Simulation summary

crystal & symmetry & method & remark & result \\
\hline
orthorhombic ZnCd$_3$SSe$_2$Te & Amm2, #38 & Stillinger-Weber (force field) & - & unit cell volume 431.5 Å³; number of formula units Z 2 \\
orthorhombic SrSc$_4$Ru$_2$Sn & Cmcm, #63 & r²SCAN+rVV10 & - & unit cell volume 726.4 Å³; number of formula units Z 4; volume per atom 22.70 Å³ \\
tetragonal LiZrCoPb & P4$_2$22, #93 & PET-OMat-S (machine-learned potential) & - & unit cell volume (16 atoms) 273.5 Å³; volume per atom 17.09 Å³ \\
trigonal Sr$_3$Li$_2$Mg$_2$P$_4$ & P$\bar{3}$m1, #164 & OFR2 & - & unit cell volume 243.9 Å³; number of formula units Z 1 \\
monoclinic Cs$_2$KRbAu$_2$P$_2$ & Pm, #6 & DFT (LDA) & - & unit cell volume (8 atoms) 237.9 Å³ \\
NaAgI2O6 & Pc & DFT-PBEsol & - & unit cell volume 330.3 Å³; number of atoms in the cell 20; volume per atom 16.52 Å³ \\
NiAlP & F-43m & DFT-HSE06 & - & unit cell volume 159.2 Å³; number of formula units Z 4 \\
Ni2In-type barium fluoride & - & optB88-vdW & - & unit cell volume (6 atoms) 102.0 Å³; volume per atom 17.00 Å³ \\
cubic tantalum metal (Ta) & Im$\bar{3}$m, #229 & DFT-PBEsol & - & unit cell volume (2 atoms) 35.35 Å³ \\
monoclinic Fe$_5$O$_8$ & C2/m, #12 & DFT-r2SCAN & - & unit cell volume (Z = 2) 258.7 Å³; volume per atom 9.949 Å³ \\
AuCu3-type YTl$_3$ & - & DFT-PBEsol & - & unit cell volume 103.0 Å³; number of atoms in the cell 4 \\
rhombohedral CdMnTe$_2$ & R3m, #160 & DFT-PBE & not the ground state & unit cell volume (hexagonal axes) 409.0 Å³; number of atoms in the cell 12 \\
CaYB2S6 & R-3 & OFR2 & - & unit cell volume (hexagonal axes) 666.5 Å³; number of atoms in the cell 30 \\
xenotime yttrium orthophosphate & I4$_1$/amd, #141 & PBE0 & - & unit cell volume 286.8 Å³; number of atoms in the cell 24; volume per atom 11.95 Å³ \\
tetragonal SrAgPdGe$_2$ & I$\bar{4}$m2, #119 & WC & - & unit cell volume 204.5 Å³; number of formula units Z 2; volume per atom 20.45 Å³ \\
trigonal V$_6$PN$_2$ & P312, #149 & DFT (LDA) & - & unit cell volume (Z = 1) 101.4 Å³; volume per atom 11.27 Å³ \\
hexagonal Zr$_3$IrRh$_2$Zn$_3$ & P$\bar{6}$2m, #189 & PET-OMAD-S (machine-learned potential) & - & unit cell volume 146.8 Å³; number of formula units Z 1; volume per atom 16.32 Å³ \\
Ca4As2BrI & R-3m & PET-OMat-S (machine-learned potential) & - & unit cell volume (hexagonal axes, 24 atoms) 725.3 Å³; volume per atom 30.22 Å³ \\
Ge3As4 & I-43d & DFT-r2SCAN & - & unit cell volume (28 atoms) 648.3 Å³ \\
cubic Rh$_6$Pb$_2$B & Fm$\bar{3}$m, #225 & DFT-r2SCAN & - & unit cell volume (36 atoms) 536.8 Å³ \\
rhombohedral Hg$_3$ZnSe$_4$ & R3m, #160 & PET-OMat-S (machine-learned potential) & - & unit cell volume (hexagonal axes) 695.1 Å³; number of atoms in the cell 24 \\
orthorhombic tin(II) sulfide (SnS) & Pnma, #62 & DFT-PBE & - & unit cell volume (8 atoms) 207.7 Å³ \\
PbFBr & P4/nmm & PET-OMAD-S (machine-learned potential) & - & unit cell volume (6 atoms) 130.2 Å³ \\
monoclinic PtRhF$_5$ & C2/c, #15 & DFT-r2SCAN & - & unit cell volume (28 atoms) 405.4 Å³ \\